DFT results

| Crystal | Space group | Functional | Result |
|---|---|---|---|
| PdSi3Sr2 | Fmmm, #69 | r²SCAN | imaginary part of the interband dielectric function at 3 eV 10; imaginary part of the interband dielectric function at 5 eV 5.7 |
| Al4Zn3 | C2/m, #12 | r²SCAN | plasma energy 9.38 eV; √⟨v_F²⟩ 12.4 ×10⁵ m/s; product of resistivity and mean free path 7.46 ×10⁻¹⁶ Ω m²; smallest principal plasma frequency 8.75 eV; largest intraband plasma frequency 10.30 eV; product of bulk resistivity and mean free path (ρ_0λ) along the optimal axis 6.51 ×10⁻¹⁶ Ω m² |
| TiNiAu | I4mm | r²SCAN | volume-normalized absorption cross section of a small nanosphere in water (400–700 nm) 7.2 μm²/μm³; volume-normalized absorption cross section of a small nanosphere in water (700–1350 nm) 3.9 μm²/μm³ |
| Si4Sr5 | C2/m, #12 | r²SCAN | ε_1 at 633 nm 11; imaginary part of the relative permittivity at 633 nm 11 |
| Hf4N6Sr | Cmcm, #63 | r²SCAN | V_zz(Sr) -6.00 ×10²¹ V/m²; asymmetry parameter η of the Sr EFG tensor 0.77; Sr quadrupolar coupling magnitude 44.3 MHz; Sr NQR frequency ν_NQR (highest line) 7.01 MHz |
| Co2Al5 | P63/mmc | r²SCAN | product of resistivity and electron mean free path along the least favourable axis 67.8 ×10⁻¹⁶ Ω m² |
| Ag2Sn3Se6 | C2/m | r²SCAN | mean atoms-in-molecules (AIM) charge on Ag 0.39 e; mean atoms-in-molecules (AIM) charge on Sn 1.16 e; mean atoms-in-molecules (AIM) charge on Se -0.71 e |
| AlGaMn2 | I4/mmm, #139 | r²SCAN | E_f -0.28 eV atom⁻¹ |
| AgIO2Sr2 | R-3m, #166 | WC | calculated direct gap E_g,dir 2.715 eV |
| Br6In2KLa | R3, #146 | r²SCAN | E_f -1.70 eV atom⁻¹ |
| Al7Cu16Er6 | Fm-3m, #225 | r²SCAN | average energy of a set of vacancies 1.61 eV |
| CuSi2P3 | Cc | r²SCAN | net magnetic moment μ 0.00 μ_B/atom |